Simulation summary

| Formula | Symmetry | Theory | Energy width of the spin-wave spectrum [meV] | Minimum spin-wave velocity [km/s] |
|---|---|---|---|---|
| 15R-BaMnO3 | R-3m, #166 | r2SCAN meta-GGA | 83 | 12 |